First-principles data

r²SCAN+rVV10 shifted to the HSE06 gap run on Cs6H2Br3F in C2/m, #12 finished: direct-transition absorption onset at α = 1 × 10⁴ cm⁻¹ = 4.38 eV, computed optical absorption onset relative to E_g = 0.13 eV, direct-transition absorption onset at α = 10 × 10⁴ cm⁻¹ = 4.76 eV, direct absorption coefficient at 589 nm = 0.00 per μm, ideal PCE at 0.5 μm absorber thickness (direct transitions only) = 0.0 %
r2SCAN run on AlAuCa2 in Amm2, #38 finished: EFG tensor eigenvalue V_zz for Al = 1.67 ×10²¹ V/m², (V_xx − V_yy)/V_zz at the Al site = 0.38, Al quadrupolar coupling constant C_Q (absolute value) = 5.90 MHz, position of the highest-frequency peak in the aluminum NQR spectrum = 1.72 MHz
HSE12s run on NiCo3Rh2 in C2/m, #12, uniaxial strain ε = +1% along [001] finished: net spin moment = 1.7 μB per atom
LDA run on PtFeTi2Sb2 in I-42d, #122 (remark: doubtful: it includes the strain energy of another functional's geometry) finished: formation enthalpy = -0.7 eV atom⁻¹
r2SCAN run on Hf2WO12P2 in Pbcn, #60 finished: mean Bader charge on hafnium atoms = 2.85 e, mean Bader charge on tungsten atoms = 3.03 e, mean Bader charge on phosphorus atoms = 3.93 e, mean Bader charge on oxygen atoms = -1.38 e
r2SCAN run on Mn4BaF12 in P4/mmm, #123 finished: calculated density = 3.75 g/cm³, signed distance to the hull of all other phases (positive above) = 15 meV/atom, cohesive energy E_c = 4.61 eV atom⁻¹, density of states at the Fermi level = 0.15 per eV per atom
r2SCAN run on Cr on amorphous HfSiO4 (remark: a learned potential made the glass; this method failed a lab check: effective work function on HfO₂) finished: effective metal work function = 4.167 eV
SevenNet-l3i5 (machine-learned potential) run on CuGaSn in F-43m finished: Voigt–Reuss–Hill shear modulus = 12.11 GPa, isotropic Young's modulus in the Voigt–Reuss–Hill (VRH) scheme = 34.17 GPa, elastic stiffness c11 = 81.17 GPa, elastic stiffness c12 = 55.65 GPa, elastic stiffness c44 = 11.69 GPa, Voigt-Reuss-Hill Poisson ratio ν_VRH = 0.411
r²SCAN+rVV10 run on HfPoS in P3m1, #156 finished: mean Hf Bader volume = 14.1 Å³, mean Po Bader volume = 38.6 Å³, mean S Bader volume = 29.4 Å³
r²SCAN shifted to the HSE06 gap run on La6Ge3S14 in P3 finished: computed optical absorption onset relative to E_g = 0.31 eV, direct-transition absorption onset at α = 10 × 10⁴ cm⁻¹ = 3.06 eV, direct absorption coefficient at 589 nm = 0.00 per μm, ideal PCE at 0.5 μm absorber thickness (direct transitions only) = 13.7 %
r²SCAN+rVV10 run on tetragonal BiOCl in P4/nmm finished: 298 K rms displacement ⟨u_c²⟩^(1/2) of bismuth atoms = 0.092 Å, root-mean-square displacement of bismuth perpendicular to the c axis at 298 K = 0.084 Å, 298 K rms displacement ⟨u_c²⟩^(1/2) of oxygen atoms = 0.095 Å, root-mean-square displacement of oxygen perpendicular to the c axis at 298 K = 0.079 Å, 298 K rms displacement ⟨u_c²⟩^(1/2) of chlorine atoms = 0.104 Å, root-mean-square displacement of chlorine perpendicular to the c axis at 298 K = 0.109 Å
r2SCAN run on DyNi4Si in Cmmm finished: EFG tensor eigenvalue V_zz for Si = 2.77 ×10²¹ V/m², (V_xx − V_yy)/V_zz at the Si site = 0.14
HSE06 run on Fe4O3F5 in Pc, #7 finished: computed E_g^dir = 1.62 eV
r²SCAN shifted to the HSE06 gap + SOC run on LiLaTh2N4 in Cmcm finished: long-wavelength limit of the optical refractive index n_∞ = 2.65, ε_∞ = 7.03, refractive index at 589 nm = 2.89, long-wavelength birefringence = 0.179, birefringence Δn at 589 nm = 0.314, direct-transition absorption onset at α = 1 × 10⁴ cm⁻¹ = 2.12 eV
r2SCAN run on CaO2 in C2/c, #15 (remark: without LO-TO splitting) finished: maximum zone-center phonon frequency (no LO-TO splitting) = 892 cm⁻¹
r2SCAN run on InPtHf in P-62c, #190 finished: Fermi-level density of states g(E_F) in the presence of SOC = 0.27 per eV per atom